At the GGA-PBE level, Li2PbTiO4 (lithium lead titanium oxide) (No. 119) shows a volume of the conventional unit cell (16 atoms) of 203.1 Å³ and a volume per atom of 12.69 Å³.
According to GGA-PBEsol, ordered CaSe0.8Te0.2 (No. 87) has a volume of the conventional unit cell of 529.1 Å³ and a number of atoms in the cell of 20.
At the HSE level, ordered Sn0.75Ge0.25O2 (No. 148) shows a volume of the conventional unit cell (hexagonal axes) of 371.9 Å³ and a number of atoms in the cell of 36.
At the revTPSS level, the Ti-Al compound Ti3Al5 (No. 123) shows a volume of the conventional unit cell of 125.1 Å³ and a number of formula units Z of 1.
According to HSEsol, Bi4MgTe7 (P-3m1) has a volume of the conventional unit cell (Z = 1) of 389.8 Å³.
At the PBE+D3(BJ) level, O3S3W2 (No. 35) shows a volume of the conventional unit cell (Z = 2) of 359.0 Å³.
At the r2SCAN+U level, Fe3AsO6 (R3) shows a volume of the conventional unit cell (hexagonal axes, Z = 3) of 492.0 Å³ and a volume per atom of 16.40 Å³.
At the r2SCAN+U+rVV10 level, FeO5PdSb (No. 10) shows a volume of the conventional unit cell (16 atoms) of 180.6 Å³ and a volume per atom of 11.29 Å³.
According to r²SCAN, the Mn-Al compound MnAl6 (No. 63) has a volume of the conventional unit cell (28 atoms) of 423.9 Å³.
At the optB88-vdW level, PSi (No. 164) shows a volume of the conventional unit cell (4 atoms) of 84.61 Å³.
According to r2SCAN+U, NaCoGaF6 (sodium cobalt gallium fluoride) (No. 163) has a volume of the conventional unit cell of 225.4 Å³ and a number of atoms in the cell of 18.
According to r²SCAN, NbNi6Te2 (niobium nickel telluride) (No. 107) has a volume of the conventional unit cell (18 atoms) of 266.8 Å³.
At the optB88-vdW level, Se3Te5Ti2W2 (No. 6) shows a volume of the conventional unit cell (12 atoms) of 310.4 Å³ and a volume per atom of 25.86 Å³.
According to GGA-PBEsol, PdCoB2 (palladium cobalt boride) (No. 31) has a volume of the conventional unit cell of 71.57 Å³ and a number of atoms in the cell of 8.
At the r²SCAN level, Fe3Co3Pt2 (Fmmm) (remark: doubtful: it relaxed to a cell whose proportions differ from the given one's by over 8%) shows a volume of the conventional unit cell (32 atoms) of 406.7 Å³.
At the r²SCAN level, Sc2GaN3 (scandium gallium nitride) (No. 63) shows a volume of the conventional unit cell (24 atoms) of 259.5 Å³.